Ba (space group Im-3m) by DFT-r2SCAN => unit-cell volume 130.1 Å³, number of atoms in the cell 2
ZnIr5W4 (space group P4/mmm) by MACE-MPA-0 (machine-learned potential) => unit cell volume 149.5 Å³, number of atoms in the cell 10, volume per atom 14.95 Å³
Cs3NbO6 (space group P2) by DFT-r2SCAN => conventional cell volume (Z = 2) 446.0 Å³
LaCuSb2 (space group P4/nmm) by DFT-r2SCAN => volume of the unit cell (Z = 2) 201.1 Å³, volume per atom 25.14 Å³
CuPN2 (space group I-42d) by DFT (LDA) => unit-cell volume 147.8 Å³, number of formula units Z 4
ordered CsLaS0.5Se1.5 (space group P3m1) by DFT-r2SCAN => unit cell volume 283.6 Å³, number of atoms in the cell 8, volume per atom 35.45 Å³
AlNi (space group R-3m) by DFT (LDA) => cell volume V (hexagonal axes) 69.92 Å³, number of formula units Z 3
AlGa2P2As (space group I-4m2) by DFT (LDA) => volume of the conventional unit cell 247.3 Å³, number of atoms in the cell 12
rocksalt BaS by BEEF-vdW => volume of the conventional unit cell 269.8 Å³, number of atoms in the cell 8
Zr2VIr3Si3 (space group Amm2) by PET-OMat-S (machine-learned potential) => unit cell volume (18 atoms) 278.5 Å³
AgSbO3 (space group C2/m) by DFT-r2SCAN => cell volume (Z = 4) 282.8 Å³, volume per atom 14.14 Å³
Y2Si2O7 (space group P21/m) by MACE-MPA-0 (machine-learned potential) => unit-cell volume 293.5 Å³, number of formula units Z 2, volume per atom 13.34 Å³
Ca2Ra2P2O (space group I4/mmm) by r2SCAN+rVV10 => unit cell volume (14 atoms) 372.5 Å³, volume per atom 26.61 Å³
SiGe2 (space group C2221) by DFT-PBEsol => unit cell volume (24 atoms) 467.5 Å³, volume per atom 19.48 Å³
Sr2YTaO6 (space group Fm-3m) by r2SCANh => unit-cell volume 577.6 Å³, number of formula units Z 4, volume per atom 14.44 Å³
Mg3Ta2TiOs6 (space group Cmmm) by DFT-PBEsol => unit cell volume 361.7 Å³, number of atoms in the cell 24